Computed values

Formula & Space group & Method & Largest sphere-integrated spin magnetic moment [μ_B] \\
\hline
FeHfSc$_{2}$ & Cmcm & DFT (r2SCAN) & 1.86 \\
FeIr$_{6}$Mo & P4/mmm & DFT (r2SCAN) & 3.40 \\